MACE-MPA-0 (machine-learned potential) run on triclinic rhodium nickel selenide (Rh2NiSe6) (P-1, no. 2) finished: unit cell volume (Z = 1) = 174.8 Å³
r2SCAN+rVV10 run on tetragonal AgCuHgGeS4 (I-4, no. 82) finished: unit-cell volume (Z = 2) = 337.6 Å³
HSE06 run on NiRuGe2 (P21/m) finished: unit cell volume = 108.4 Å³, number of atoms in the cell = 8
N12 run on cubic magnesium platinum arsenide (MgPtAs) (F-43m, no. 216) finished: volume of the conventional unit cell = 218.1 Å³, number of atoms in the cell = 12, volume per atom = 18.17 Å³
r2SCAN run on tetragonal Sr-Y-Pd compound SrY4Pd5 (P4/mmm, no. 123) finished: unit cell volume = 222.4 Å³, number of atoms in the cell = 10
HSE06 run on ScNbFe4 (F-43m) finished: cell volume V (24 atoms) = 357.6 Å³, volume per atom = 14.90 Å³
AM05 run on trigonal zirconium molybdenum nitride (ZrMoN2) (P3m1, no. 156) finished: unit cell volume (12 atoms) = 130.7 Å³
PET-OMat-S (machine-learned potential) run on monoclinic lithium hafnium zirconium nitride (Li2HfZr3N6) (Cm, no. 8) finished: cell volume V (24 atoms) = 284.9 Å³
MEAM (force field) run on Li3Mg2 (C2/m) finished: unit-cell volume (10 atoms) = 212.0 Å³, volume per atom = 21.20 Å³
r2SCAN+rVV10 run on rhombohedral K3Ti8Sb6Te4 (R-3m, no. 166) finished: conventional cell volume (hexagonal axes) = 1670 Å³, number of formula units Z = 3
rVV10 run on monoclinic HfTiN2Br2 (P2/m, no. 10) finished: cell volume V = 213.1 Å³, number of atoms in the cell = 12, volume per atom = 17.76 Å³
r2SCAN run on rhombohedral palladium dioxide (R-3m, no. 166) finished: volume of the conventional unit cell (hexagonal axes) = 125.8 Å³, number of atoms in the cell = 9
PBE run on Ba2ScNbSe6 (Fm-3m) finished: cell volume V = 1117 Å³, number of atoms in the cell = 40
SevenNet-0 (machine-learned potential) run on trigonal indium gallium aluminum nitride (In2GaAlN4) (P3m1, no. 156) finished: unit cell volume = 108.4 Å³, number of formula units Z = 1
r2SCAN+rVV10 run on monoclinic gallium aluminum oxide (Ga4Al2O9) (C2/m, no. 12) finished: unit cell volume = 598.8 Å³, number of formula units Z = 4, volume per atom = 9.980 Å³
r2SCAN run on NaCd2GaSe4 (I-42m) finished: unit-cell volume = 444.8 Å³, number of formula units Z = 2, volume per atom = 27.80 Å³